When delafossite YbAgO2 (at 300 K) is calculated with DFT-r2SCAN, the cubic anharmonic force as a percentage of the harmonic force at classical thermal displacements is 20, the 100 × τ_4ph⁻¹/τ_total⁻¹ for heat-carrying modes is 29 and the wave-like tunneling share of κL in percent is 0.00. We ran DFT-r2SCAN on Ba4GeP4 (space group P-43n) and found that its theoretical band gap is 1.30 eV. When NiSbAsO6 (space group P-31c) (at 600 K) is calculated with r2SCAN+U, the upper cut-off frequency enclosing 50% of the integrated spectral thermal conductivity κ(ω) for 100 nm grains is 101 cm⁻¹ and the upper cut-off frequency enclosing 90% of the integrated spectral thermal conductivity κ(ω) for 100 nm grains is 306 cm⁻¹. We ran r2SCAN+rVV10 on K3Pu3TeS8 (space group R-3m) and found that its electric field gradient Vzz at K is -1.71 ×10²¹ V/m², its K quadrupolar asymmetry parameter ηQ is 0.03, its magnitude of the K quadrupole coupling constant is 2.49 MHz, its highest K NQR frequency is 1.25 MHz, its electric field gradient Vzz at Te is -7.69 ×10²¹ V/m² and its Te quadrupolar asymmetry parameter ηQ is 0.00. When C4H8B8N2 (space group C2/c) is calculated with r2SCAN + spin-orbit coupling, the spin splitting of the valence band is 0.00 meV, the VB spin-splitting coefficient α is 0.00 eV Å, the conduction band spin-splitting energy is 0.00 meV and the spin-splitting coefficient α for conduction electrons is 0.00 eV Å. When the (100) Hf2PdSb3 surface (space group P-4m2) (outermost layer half a layer of HfSb2, subsurface HfPdSb) is calculated with DFT-r2SCAN, the tensile surface stress τ averaged over in-plane directions is 1.4 N/m. We ran DFT-r2SCAN on W2IrB2 (space group Immm) and found that its mean atomic volume is 11.3 A^3/atom. We ran r2SCAN+rVV10 on AgPd4Te8 (space group F-43m) and found that its g(EF) is 0.54 per eV per atom. We ran DFT-r2SCAN on SrCaAlTaO6 (space group F-43m) and found that its bulk modulus B0 is 191 GPa. We ran r2SCAN+rVV10 shifted to the HSE06 gap on Ba6OSe3S2 (space group C2/m) and found that its n(0) is 2.15, its ε∞ is 4.63, its n at 589 nm is 2.27, its double refraction at long wavelengths is 0.013, its birefringence Δn at 589 nm is 0.013 and its Abbe number is 12. When a-LaZrOx (La:Zr = 58:42) is calculated with DFT-r2SCAN (remark: a learned potential made the glass), the static relative permittivity is 24.7. When Ba2Ca2P2O (space group I4/mmm) is calculated with MACE-MPA-0 (machine-learned potential), the lowest zone-centre optic mode frequency (negative when imaginary) is 73.22 cm⁻¹. When Mg2MnPd5 (space group Pbam) is calculated with r2SCAN + spin-orbit coupling, the magnetocrystalline anisotropy coefficient is 0.028 MJ/m³ and the magnetocrystalline anisotropy energy is 0.021 meV per magnetic atom. When Ge2ON2 (space group Cmc2_1) is calculated with DFT-r2SCAN, the crystallographic density Dx is 4.55 g/cm³, the decomposition energy (negative if stable) is 4 meV atom⁻¹ and the cohesion energy is 4.69 eV per atom. We ran r2SCAN+rVV10 shifted to the HSE06 gap on KBaPSe4 (space group Pnma) and found that its n(0) is 2.22, its ε∞ is 4.91, its n at 589 nm is 2.36, its double refraction at long wavelengths is 0.075, its birefringence Δn at 589 nm is 0.166 and its threshold energy for direct absorption of 1 per micrometer is 2.42 eV. We ran DFT-r2SCAN on Pd4Ge3Si (space group Pm) and found that its number of 3p electrons per silicon atom in filled states is 2.6 and its centroid of the occupied Si 3p PDOS (EF = 0) is -4.21 eV.